r²SCAN+rVV10 shifted to the HSE06 gap gives CsCuZnTe2 (Cmme) a computed onset above band gap of 0.30 eV, an onset of direct absorption at 10 per μm of 3.12 eV, a direct absorption at 589 nm of 0.00 per μm and an efficiency of an ideal solar cell 0.5 μm thick by direct absorption of 7.2 %.
r²SCAN+rVV10 shifted to the HSE06 gap predicts that ScIn4Cl7 (C2/m) has a computed onset above band gap of 0.11 eV, an onset of direct absorption at 10 per μm of 3.69 eV, a direct absorption at 589 nm of 0.00 per μm and an efficiency of an ideal solar cell 0.5 μm thick by direct absorption of 10.4 %.
r²SCAN+rVV10 shifted to the HSE06 gap predicts that C12H14N2S6 (P-1, #2) has a computed onset above band gap of 0.10 eV and an onset of direct absorption at 10 per μm of 1.86 eV.
r²SCAN+rVV10 shifted to the HSE06 gap predicts that Ca8As5I (I-4) has a computed onset above band gap of 0.21 eV, an onset of direct absorption at 10 per μm of 2.66 eV, a direct absorption at 589 nm of 0.00 per μm and an efficiency of an ideal solar cell 0.5 μm thick by direct absorption of 12.7 %.
r²SCAN+rVV10 shifted to the HSE06 gap gives GeS (germanium monosulfide) (Imm2, #44) a computed onset above band gap of 1.16 eV, an onset of direct absorption at 10 per μm of 2.84 eV, a direct absorption at 589 nm of 1.4 per μm and an efficiency of an ideal solar cell 0.5 μm thick by direct absorption of 6.9 %.
r²SCAN+rVV10 shifted to the HSE06 gap predicts that K2BaBiH (P4/mmm, #123) has a computed onset above band gap of 0.16 eV, an onset of direct absorption at 10 per μm of 1.83 eV, a direct absorption at 589 nm of 14 per μm and an efficiency of an ideal solar cell 0.5 μm thick by direct absorption of 26.8 %.
r²SCAN shifted to the HSE06 gap gives Ag2CuPtO4 (P2/m, #10) a computed onset above band gap of 0.57 eV, an onset of direct absorption at 10 per μm of 2.53 eV, a direct absorption at 589 nm of 0.00 per μm and an efficiency of an ideal solar cell 0.5 μm thick by direct absorption of 10.5 %.
r²SCAN+rVV10 shifted to the HSE06 gap gives Tl2HgSnTe4 (I-42m, #121) a computed onset above band gap of 0.56 eV, an onset of direct absorption at 10 per μm of 1.63 eV, a direct absorption at 589 nm of 27 per μm and an efficiency of an ideal solar cell 0.5 μm thick by direct absorption of 8.5 %.
r²SCAN+rVV10 shifted to the HSE06 gap predicts that Ba3Te2Se (P-3m1, #164) has a computed onset above band gap of 0.38 eV, an onset of direct absorption at 10 per μm of 2.95 eV, a direct absorption at 589 nm of 0.00 per μm and an efficiency of an ideal solar cell 0.5 μm thick by direct absorption of 7.0 %.
r²SCAN+rVV10 shifted to the HSE06 gap gives Tl2Pb2Se3 (C2/m, #12) a computed onset above band gap of 0.75 eV, an onset of direct absorption at 10 per μm of 1.85 eV, a direct absorption at 589 nm of 25 per μm and an efficiency of an ideal solar cell 0.5 μm thick by direct absorption of 11.3 %.
r²SCAN+rVV10 shifted to the HSE06 gap predicts that CaZnAsCl (R-3m) has a computed onset above band gap of 0.73 eV, an onset of direct absorption at 10 per μm of 2.97 eV, a direct absorption at 589 nm of 0.033 per μm and an efficiency of an ideal solar cell 0.5 μm thick by direct absorption of 8.6 %.
r²SCAN shifted to the HSE06 gap + spin-orbit coupling gives NaBiSeS (R3m) a computed onset above band gap of 0.21 eV, an onset of direct absorption at 10 per μm of 1.96 eV, a direct absorption at 589 nm of 19 per μm and an efficiency of an ideal solar cell 0.5 μm thick by direct absorption of 26.6 %.